compound & space group & functional & calculated minimum direct energy gap [eV] & calculated energy gap including spin-orbit interaction [eV] \\
\hline
C$_{28}$H$_{28}$Br$_{2}$N$_{4}$O$_{10}$Zn & P$\bar{1}$ & HSE06 hybrid DFT & 3.50 & 3.44 \\